formula	symmetry	functional	remark	result
ordered chalcopyrite zinc tin phosphide	-	r2SCAN	-	cell volume 361.0 Å³; number of formula units Z 4
AgRhS2	R3m	r2SCAN	-	cell volume (hexagonal axes) 217.9 Å³; number of atoms in the cell 12
Gd3CdC	Pm-3m	r2SCAN	-	cell volume (Z = 1) 123.7 Å³
Ga2InBN4	P-6m2	rev-vdW-DF2	-	cell volume 123.9 Å³; number of formula units Z 1
BiSbS3	Pnma	r2SCAN+rVV10	-	cell volume (Z = 4) 495.8 Å³
AgScSe2	R-3m	PBEsol	-	cell volume (hexagonal axes, 12 atoms) 305.8 Å³
niobium(V) oxide	P-1	PET-MAD-S 1.6+D3(BJ) (machine-learned potential)	doubtful: a label or description may not fit the structure that was computed	cell volume 94.76 Å³; number of formula units Z 1
Hf2TaS5Te	Cm	rVV10	-	cell volume (Z = 2) 421.9 Å³
NpTe2	P4/nmm	MACE-MPA-0 (machine-learned potential)	-	cell volume 174.0 Å³; number of atoms in the cell 6
Rh2GaB2	I4/mmm	vdW-DF-C09	-	cell volume 111.3 Å³; number of formula units Z 2; volume per atom 11.13 Å³
LiLaCo2O5	P21/m	r2SCAN	-	cell volume 381.2 Å³; number of formula units Z 4
Cu4NiAl5	P4/mmm	r2SCAN+rVV10	-	cell volume (Z = 1) 125.5 Å³